First-principles data

When orthorhombic BaCaAuN (Cmcm) is calculated with DFT-r2SCAN, the bulk over shear modulus is 1.87, the longitudinal sound speed is 3.50 km/s, the transverse sound speed is 1.95 km/s, the mean sound speed is 2.17 km/s, the Debye temperature is 225 K and the minimum lattice thermal conductivity is 0.50 W/(m K).

When trigonal CdZnSeS (P3m1) is calculated with DFT-r2SCAN (remark: signs depend on the cell's orientation), the Pockels coefficient (r33) is 3.05 pm/V, the Pockels coefficient (r51) is -1.48 pm/V, the Pockels coefficient (r13) is -1.39 pm/V and the Pockels coefficient (r22) is 0.39 pm/V.

We ran DFT-PBEsol on AlB2N3 (P-4m2) and found that its computed smallest direct gap is 3.199 eV.

We ran DFT-r2SCAN on Sc in place of Ni at the interface of NiGe(010) on Ge(001) (1.55×10¹⁴ per cm²) (remark: another sort of site lies lower; a lone dopant may differ; an idealized interface; this method failed its lab check) and found that its energy relative to the main interface site (in place of Ge, in the interior of NiGe) is 0.42 eV.